Computed values

PBEsol predicts that In5GaN3Sb3 (space group Pmm2) has a V/N of 22.6 Å3/atom.
Boltzmann equation in r2SCAN, with Pt's mass set to 103 predicts that post-perovskite CaPtO$_3$ (temperature: 300, mass of: Pt, mass: 103.0) has a relative coherence contribution to the lattice thermal conductivity at 300 K (BTE, r2SCAN, one element's mass changed) of 0.86 %, a r2SCAN BTE 4ph share of heat-carrying phonon scattering at T = 300 K with mass substitution on one element of 5.6 %, a phonon mean free path at 50% cumulative lattice thermal conductivity at 300 K (BTE, r2SCAN, one element's mass changed) of 38.4 nm, a κ$_L$ along a at 300 K (BTE, r2SCAN, one element's mass modified) of 45.03 W/mK, a phonon thermal conductivity along the b axis at T = 300 K from r²SCAN Boltzmann transport calculations with the mass of one atomic species modified of 13.21 W/mK and a κ$_L$ along c at 300 K (r2SCAN BTE, mass of one atomic species changed) of 22.08 W/mK.
r²SCAN gives MgSb2Se2S2 (space group Pnma) a shear modulus G of 13 GPa and a Young's modulus (Y) of 33 GPa.
PET-OMat-S (machine-learned potential) predicts that Al3 C1 Hf6 N2 (space group C2/m, #12) has an aggregate shear-wave velocity V$_S$ of 2.781 km s⁻¹ and a Debye characteristic temperature from elastic data of 364.2 K.